cubic Sc$_{3}$Al$_{3}$C in Fd$\bar{3}$m
functional: r2SCAN meta-GGA
ε$_{1}$ at 633 nm: 7.8
imaginary part of the relative permittivity at 633 nm: 21

tetragonal LuNbOs$_{2}$ in P4/mmm
functional: r2SCAN meta-GGA
ε$_{1}$ at 633 nm: 21
imaginary part of the relative permittivity at 633 nm: 30